First-principles data

Q: What does r2SCAN+rVV10 give for chloromagnesite (MgCl2)?
A: The bulk modulus is 24 GPa.